{"compound": "SrCaP2", "space_group": "P-62m", "system": "P vacancy, site 4h at 1/3 2/3 0.31, in the growth that favours it most", "method": "r²SCAN+rVV10 with HSE06 band edges", "formation energy with Fermi level at valence band top (charge +1) [eV]": 0.47}
{"compound": "B1 CaSe", "system": "interstitial calcium, in the growth that favours it most", "method": "r²SCAN+rVV10 with HSE06 band edges", "remark": "further charges may be stable", "formation energy with Fermi level at valence band top (charge +2) [eV]": -0.80, "formation energy with Fermi level at valence band top (charge +1) [eV]": 1.99, "formation energy with Fermi level at valence band top (charge 0) [eV]": 4.91}
{"compound": "orthorhombic YMgInS4", "space_group": "Imma, #74", "system": "magnesium vacancy defect, in the growth that favours it most", "method": "r²SCAN with HSE06 band edges", "remark": "further charges may be stable", "formation energy with Fermi level at valence band top (charge +4) [eV]": 0.59, "formation energy with Fermi level at valence band top (charge +3) [eV]": 0.68, "formation energy with Fermi level at valence band top (charge +2) [eV]": 0.70, "formation energy with Fermi level at valence band top (charge 0) [eV]": 1.95, "formation energy with Fermi level at valence band top (charge -2) [eV]": 4.53}
{"compound": "orthorhombic Zn2TaN3", "space_group": "Cmc21, #36", "system": "zinc vacancy defect, in equilibrium with the phases into which the crystal would decompose", "method": "r²SCAN with HSE06 band edges", "formation energy with Fermi level at valence band top (charge +1) [eV]": 4.47, "formation energy with Fermi level at valence band top (charge -1) [eV]": 6.07, "formation energy with Fermi level at valence band top (charge -2) [eV]": 7.16}
{"compound": "beta-K2CO3", "system": "silver substitutional on potassium, site 4e at 0 0.33 0.25, in the growth that favours it most", "method": "r²SCAN with HSE06 band edges", "formation energy with Fermi level at valence band top (charge +1) [eV]": -1.12, "formation energy with Fermi level at valence band top (charge 0) [eV]": 0.49, "formation energy with Fermi level at valence band top (charge -1) [eV]": 4.81, "formation energy with Fermi level at valence band top (charge -2) [eV]": 8.89}
{"compound": "monoclinic ZrO2", "system": "chlorine substitutional on oxygen, site 4e at 0.43 0.17 0.66, in the growth that favours it most", "method": "r²SCAN with HSE06 band edges", "formation energy with Fermi level at valence band top (charge +1) [eV]": -1.97, "formation energy with Fermi level at valence band top (charge 0) [eV]": 2.82, "formation energy with Fermi level at valence band top (charge -1) [eV]": 8.03}
{"compound": "cubic ZnTe", "space_group": "F-43m, #216", "system": "antisite zinc on the tellurium sublattice, in the growth that favours it most", "method": "r²SCAN+rVV10 with HSE06 band edges", "formation energy with Fermi level at valence band top (charge -4) [eV]": 10.96}
{"compound": "monoclinic SrCuInS3", "space_group": "P21/m, #11", "system": "antisite indium on the strontium sublattice, in the growth that favours it most", "method": "r²SCAN with HSE06 band edges", "remark": "further charges may be stable", "formation energy with Fermi level at valence band top (charge -1) [eV]": 1.56}
{"compound": "tetragonal MgTa2O6", "space_group": "P42/mnm, #136", "system": "chromium substitutional on magnesium, in the growth that favours it most", "method": "r²SCAN with HSE06 band edges", "formation energy with Fermi level at valence band top (charge +4) [eV]": -6.26, "formation energy with Fermi level at valence band top (charge +3) [eV]": -5.80, "formation energy with Fermi level at valence band top (charge +2) [eV]": -4.92, "formation energy with Fermi level at valence band top (charge +1) [eV]": -3.67, "formation energy with Fermi level at valence band top (charge 0) [eV]": 0.28}
{"compound": "triclinic WO3", "system": "oxygen vacancy defect, site 2i at 0.22 0.03 1.01, in the growth that favours it most", "method": "r²SCAN with HSE06 band edges", "remark": "further charges may be stable", "formation energy with Fermi level at valence band top (charge +2) [eV]": -4.11, "formation energy with Fermi level at valence band top (charge +1) [eV]": -1.17, "formation energy with Fermi level at valence band top (charge 0) [eV]": 1.79}
{"compound": "monoclinic Cu2HgGeTe2Se2", "space_group": "C2, #5", "system": "nitrogen substitutional on selenium, in the growth that favours it most", "method": "r²SCAN+rVV10 with HSE06 band edges", "formation energy with Fermi level at valence band top (charge 0) [eV]": 2.80, "formation energy with Fermi level at valence band top (charge -1) [eV]": 2.86}
{"compound": "monoclinic Sr2CaWO6", "space_group": "P21/c, #14", "system": "lithium substitutional on calcium, in the growth that favours it most", "method": "r²SCAN with HSE06 band edges", "formation energy with Fermi level at valence band top (charge +1) [eV]": 0.60, "formation energy with Fermi level at valence band top (charge 0) [eV]": 1.16, "formation energy with Fermi level at valence band top (charge -1) [eV]": 2.34}
{"compound": "cubic GaAl3N4", "space_group": "P-43m, #215", "system": "interstitial nitrogen, in the growth that favours it most", "method": "r²SCAN with HSE06 band edges", "remark": "further charges may be stable", "formation energy with Fermi level at valence band top (charge -3) [eV]": 19.32}
{"compound": "yttrium aluminium monoclinic (Y4Al2O9)", "system": "cobalt substitutional on yttrium, site 4e at 0.28 0.09 0.81, in the growth that favours it most", "method": "r²SCAN with HSE06 band edges", "formation energy with Fermi level at valence band top (charge -3) [eV]": 15.94, "formation energy with Fermi level at valence band top (charge -4) [eV]": 22.34}
{"compound": "LuNbO4", "space_group": "P2/c", "system": "F on O's site, site 4g at 0.25 0.07 0.59, in the growth that favours it most", "method": "r²SCAN with HSE06 band edges", "remark": "further charges may be stable", "formation energy with Fermi level at valence band top (charge +1) [eV]": -3.12, "formation energy with Fermi level at valence band top (charge 0) [eV]": 0.82}
{"compound": "monoclinic Cs2RbGe2Br7", "space_group": "C2/m, #12", "system": "rubidium vacancy defect, in equilibrium with the phases into which the crystal would decompose", "method": "r²SCAN+rVV10 with HSE06 band edges", "formation energy with Fermi level at valence band top (charge 0) [eV]": 0.96, "formation energy with Fermi level at valence band top (charge -1) [eV]": 0.97}
{"compound": "monoclinic Ba2MgGa2P4", "space_group": "C2/m, #12", "system": "antisite magnesium on the gallium sublattice, in the growth that favours it most", "method": "r²SCAN with HSE06 band edges", "formation energy with Fermi level at valence band top (charge +1) [eV]": -0.51, "formation energy with Fermi level at valence band top (charge -1) [eV]": 0.65}
{"compound": "cubic LiH", "space_group": "Fm-3m, #225", "system": "magnesium substitutional on lithium, in the growth that favours it most", "method": "r²SCAN with HSE06 band edges", "remark": "further charges may be stable", "formation energy with Fermi level at valence band top (charge +1) [eV]": -2.24, "formation energy with Fermi level at valence band top (charge 0) [eV]": 1.71}
{"compound": "tetragonal InAlSb2", "space_group": "P-4m2, #115", "system": "antisite antimony on the aluminum sublattice, in the growth that favours it most", "method": "r²SCAN+rVV10 with HSE06 band edges", "formation energy with Fermi level at valence band top (charge +2) [eV]": 0.56, "formation energy with Fermi level at valence band top (charge +1) [eV]": 0.77, "formation energy with Fermi level at valence band top (charge 0) [eV]": 1.39, "formation energy with Fermi level at valence band top (charge -1) [eV]": 2.70, "formation energy with Fermi level at valence band top (charge -2) [eV]": 4.04}
{"compound": "monoclinic C8H20Cl4N2Pb", "space_group": "P21/c, #14", "system": "oxygen substitutional on chlorine, site 4e at 0.23 0.07 0.15, in equilibrium with the phases into which the crystal would decompose", "method": "r²SCAN+rVV10 with HSE06 band edges", "remark": "further charges may be stable; By its imaginary polar vibration the perfect crystal would distort at 0 K, and these numbers are for the undistorted form", "formation energy with Fermi level at valence band top (charge +1) [eV]": 2.56, "formation energy with Fermi level at valence band top (charge 0) [eV]": 1.94, "formation energy with Fermi level at valence band top (charge -1) [eV]": 2.94}
{"compound": "monoclinic Ag2HgGeS4", "space_group": "Pc, #7", "system": "germanium vacancy defect, in the growth that favours it most", "method": "r²SCAN with HSE06 band edges", "remark": "further charges may be stable", "formation energy with Fermi level at valence band top (charge +2) [eV]": 0.24, "formation energy with Fermi level at valence band top (charge 0) [eV]": 1.97, "formation energy with Fermi level at valence band top (charge -1) [eV]": 3.27, "formation energy with Fermi level at valence band top (charge -2) [eV]": 4.05, "formation energy with Fermi level at valence band top (charge -3) [eV]": 6.37, "formation energy with Fermi level at valence band top (charge -4) [eV]": 7.97}
{"compound": "monoclinic ZnSnSbAs", "space_group": "Cc, #9", "system": "antimony vacancy defect, in the growth that favours it most", "method": "r²SCAN+rVV10 with HSE06 band edges", "formation energy with Fermi level at valence band top (charge +1) [eV]": 1.75, "formation energy with Fermi level at valence band top (charge 0) [eV]": 1.60, "formation energy with Fermi level at valence band top (charge -1) [eV]": 1.73}
{"compound": "perovskite BaZrS3", "space_group": "Pnma", "system": "S vacancy, site 4c at 0.5 0.25 0.56, in the growth that favours it most", "method": "r²SCAN+rVV10 with HSE06 band edges", "remark": "further charges may be stable", "formation energy with Fermi level at valence band top (charge +2) [eV]": -2.42, "formation energy with Fermi level at valence band top (charge +1) [eV]": -0.62, "formation energy with Fermi level at valence band top (charge 0) [eV]": 1.19}
{"compound": "cubic CaSc2O4", "space_group": "Fd-3m, #227", "system": "oxygen vacancy defect, in the growth that favours it most", "method": "r²SCAN with HSE06 band edges", "remark": "further charges may be stable", "formation energy with Fermi level at valence band top (charge +2) [eV]": -6.58, "formation energy with Fermi level at valence band top (charge +1) [eV]": -3.64, "formation energy with Fermi level at valence band top (charge 0) [eV]": 0.51}